Calculated properties

r2SCAN predicts that BaCuAlSi2 (space group I-4m2) has a formation energy of -0.32 eV/atom.
r2SCAN+rVV10 predicts that RuVO5 (space group P-1) has a formation energy of -1.77 eV/atom.
r2SCAN+D3(BJ) predicts that the barium calcium yttrium oxide BaCaY4O8 (space group F-43m, #216) has a formation energy of -3.63 eV/atom.
r2SCAN predicts that alpha-Li5AlO4 has a formation energy of -2.40 eV/atom.
r2SCAN predicts that the strontium beryllium hafnium nitride SrBeHf2N4 (space group Cmcm, #63) has a formation energy of -1.74 eV/atom.
r2SCAN gives a configurationally random alloy of Cu2Cd0.5Mn0.5SiS4 (space group Pmn2_1, #31) a formation energy of -0.68 eV/atom.
r2SCAN predicts that the Mg-Pd-Au compound MgPd6Au (space group P4/mmm, #123) has a formation energy of -0.27 eV/atom.
PET-OMAD-S (machine-learned potential) gives Nb2S5 (space group C2/c) a formation energy of -0.74 eV/atom.
r2SCAN predicts that the titanium vanadium silicide TiV2Si6 (space group C222, #21) has a formation energy of -0.48 eV/atom.
r2SCAN+SOC predicts that Ge3Sb4 (space group Fd-3m, #227) has a formation energy of 0.35 eV/atom.
r2SCAN+U+rVV10 predicts that the cobalt plutonium bromide CoPuBr6 (space group C2/m, #12) has a formation energy of -1.21 eV/atom.
r2SCAN+rVV10 predicts that the potassium lithium silver chloride KLiAgCl3 (space group P2_1/m, #11) has a formation energy of -1.67 eV/atom.
r2SCAN+rVV10 predicts that C2H12F6N2Si (space group C2/c, #15) has a formation energy of -1.31 eV/atom.
r2SCAN gives the titanium platinum carbide Ti3PtC2 (space group P6_3/mmc, #194) a formation energy of -0.96 eV/atom.
r2SCAN+rVV10 predicts that the bismuth copper tin sulfide BiCu3SnS4 (space group P3, #143) has a formation energy of -0.35 eV/atom.
r2SCAN predicts that the barium copper gallium germanide BaCuGaGe2 (space group I-4m2, #119) has a formation energy of -0.38 eV/atom.